Simulation summary

Calculations on Ga<sub>3</sub>Ir<sub>2</sub>Ti<sub>3</sub> (P-62m) with LDA+SOC yield a DOS near E<sub>F</sub> (about ±0.2 eV) of 0.455 states/eV per atom. Calculations on n-type conduction in LaAlB<sub>2</sub>O<sub>6</sub> (R-3) with r2SCAN + SOC (remark: The electrons are so heavy that they may hop rather than move in bands, which the calculation assumes) yield a maximum power factor per unit relaxation time (PF/τ) at 300 K of 7.2 ×10¹⁰ W/(m K² s), a maximum power factor per unit relaxation time (PF/τ) at 600 K of 6.4 ×10¹⁰ W/(m K² s) and a maximum power factor per unit relaxation time (PF/τ) at 900 K of 5.1 ×10¹⁰ W/(m K² s). With HSEsol+SOC, we obtain for monoclinic Ga$_2$AlInAs$_3$Sb (Cm) (+1% biaxial strain in the (100) plane) an average volume per atom of 25 Å³/atom. Calculations on VPtTe<sub>4</sub> (P2/m) with r2SCAN+rVV10 yield a density of states at the Fermi level of 0.40 per eV per atom.